When PbSc2S4 (Pnma, no. 62) is calculated with r²SCAN, the electron mass parallel to the b-axis is 0.81 mₑ, the effective mass of electrons along the crystallographic a axis is 0.86 mₑ and the electron effective mass m_e* along the c direction is 1.7 mₑ.